Computed values

Compound & Space group & Case & Method & Remark & Result \\
\hline
La2N9ReSrW2 & P3c1, No. 158 & neutral point defect V_N & r2SCAN & - & change of the net moment by a vacancy 0.00 μB \\
In2MoO5 & P21/c, No. 14 & - & r2SCAN+U & - & density 6.91 g/cm³; energy above competing phases 75 meV/atom \\
MoNbS6Ti & P3m1, No. 156 & - & r2SCAN+D3(BJ) & - & volume 18.7 Å³ per atom \\
C13H10N2O4 & P-1, No. 2 & - & r2SCAN+rVV10 & - & energy above hull 443 meV/atom; cohesive energy 5.04 eV/atom; density 1.58 g/cm³ \\
NiSbO2Cl & P21/m & - & r2SCAN+U+rVV10 shifted to the HSE06 gap & - & refractive index at long wavelengths 2.16; electronic permittivity 4.66; refractive index at 589 nm 2.23; birefringence at long wavelengths 0.100; birefringence at 589 nm 0.113; Abbe number 22 \\
(110) FeGaV2 surface & Ama2, No. 40 & film thickness 7.5 Å & r2SCAN & - & surface energy 2.54 J/m² \\
Zr6Sn2Si & P-62m & - & r2SCAN & - & width of hyperbolic range 0.00 eV; mean interband ε2 from 800 to 2500 nm 32 \\
magnesium cyanamide & R-3m, No. 166 & - & r2SCAN & - & shear modulus 30.7 GPa; Young's modulus 83.9 GPa; Poisson ratio 0.37; density 2.46 g/cm³; hydrostatic bulk modulus 96.3 GPa; universal anisotropy index 17 \\
Al2As4Ga3Sb & Cm, No. 8 & - & LAK & doubtful & electron effective mass 0.21 electron masses \\
Nd4Te3Tl & I4/mmm, No. 139 & - & r2SCAN+rVV10 & - & volume 31.9 Å³ per atom \\
HgO12Tl4U3 & Im-3m, No. 229 & - & r2SCAN & - & volume 16.3 Å³ per atom \\
AsBi2K4PSr4 & I4mm, No. 107 & - & PBEsol & - & formation energy -0.69 eV per atom \\
Cl6HgNaY & P-31c, No. 163 & - & r2SCAN+rVV10 & - & energy above hull 25 meV/atom; cohesive energy 3.50 eV/atom; density 3.66 g/cm³; formation energy with spin-orbit coupling -1.933 eV/atom \\
Ge4Hf3Sb4Zr & I4mm, No. 107 & at 2 gigapascals & r2SCAN & - & calculated band gap 0.00 eV \\
CCo2InMn & P4/mmm, No. 123 & - & r2SCAN & - & quadrupole coupling size (Co) 16.3 MHz; highest NQR line (Co) 3.19 MHz; field gradient Vzz (In) 5.40 ×10²¹ V/m²; field gradient's asymmetry (In) 0.21; quadrupole coupling size (In) 101 MHz; highest NQR line (In) 16.7 MHz \\
dimolybdenum trisulfide & P21/m, No. 11 & - & r2SCAN & the magnetic order is undecided & magnetic moment 0.03 μB per atom \\
C15H10ClNO & P-1, No. 2 & - & r2SCAN+rVV10 & - & nearest neighbours (C–H) 1.08 Å; nearest neighbours (C–N) 1.32 Å; nearest neighbours (C–O) 1.35 Å; nearest neighbours (C–C) 1.36 Å; nearest neighbours (C–Cl) 1.74 Å \\
amorphous Zr2Al2O7 & - & N on O's site & HSE06 & this method missed its lab check; a learned potential made the glass; often inside a band & standard deviation over sites of the vertical level above valence band (charge 0 to +1) 0.07 eV \\
MgZrTeO6 & P-31c & - & r2SCAN & - & rms displacement at 298 K (O, c) 0.081 Å; rms displacement at 298 K (O, perpendicular to c) 0.079 Å \\
HfN2Zr & P-6m2, No. 187 & - & r2SCAN+SOC & - & density of states within about 0.4 eV of the Fermi level 0.244 states/eV per atom \\
Ge2Hf2SSe & P4mm, No. 99 & - & PBEsol & - & volume 17.6 Å³ per atom \\
NbSe4Ta & C2/m, No. 12 & - & r2SCAN+rVV10 & - & permittivity at 633 nm (ε1) -0.14; permittivity at 633 nm (ε2) 4.8 \\
Ge2O6V & C2/c, No. 15 & - & r2SCAN+U & - & mean Bader basin volume (Ge) 7.4 Å³; mean Bader basin volume (V) 7.2 Å³; mean Bader basin volume (O) 15.1 Å³ \\
CdZn4Al2 & C2/m & - & PET-OMAD-S (machine-learned potential) & - & shear modulus (Hill average) 18.58 GPa; Young's modulus (Hill average) 51.24 GPa; Poisson's ratio (Hill average) 0.379; longitudinal speed of sound in a polycrystal 3.920 km/s; transverse speed of sound in a polycrystal 1.731 km/s; elastic Debye temperature 229.1 K \\
Hf2TiZn & P4/mmm, No. 123 & - & r2SCAN & - & states at the Fermi level 0.86 per eV per atom \\
Cl2ISb & P-1, No. 2 & - & r2SCAN+rVV10 & - & shear modulus 3 GPa; Young's modulus 8 GPa \\
Rh2PtZn3 & P4/mmm & - & r2SCAN & - & unscreened plasma energy of free electrons 5.93 eV; least unscreened plasma energy over polarisations 5.26 eV; lowest plasmon 19.24 eV; plasmonic quality −ε1/ε2 at 633 nm 0.15; sunlight absorbed by an opaque piece 37 %; daylight through a 10 nm film 26 % \\
P4/nmm ZrSiS(001) on Fd-3m CoAl2O4(100) & - & - & r2SCAN+rVV10 with HSE06 band edges & this method failed a lab check: a barrier's change between two metals on one substrate & electron barrier 2.38 eV; hole barrier 2.71 eV \\
Ge3Mg5 & I4/mcm, No. 140 & - & r2SCAN & - & absorption of a small sphere in water (400 to 700 nm) 8.3 μm²/μm³; absorption of a small sphere in water (700 to 1350 nm) 4.9 μm²/μm³ \\
SbP2O6 & Cmcm & - & r2SCAN & - & electrons per atom (filled shells, Sb 5s) 1.8; band centre from the Fermi level (filled shells, Sb 5s) -8.45 eV; electrons per atom (filled shells, Sb 5p) 1.8; band centre from the Fermi level (filled shells, Sb 5p) -5.18 eV; electrons per atom (filled shells, P 3p) 1.0; band centre from the Fermi level (filled shells, P 3p) -8.02 eV \\
Al5AsN2P2 & I-4m2, No. 119 & at 6 gigapascals & HSE06 & - & volume 15.3 Å³ per atom \\
AgCuGeSe3 & Cc, No. 9 & point defect Al_Ge & r2SCAN with HSE06 band edges & - & transition level above valence band (0/-1) 0.16 eV; transition level below conduction band (0/-1) 0.29 eV \\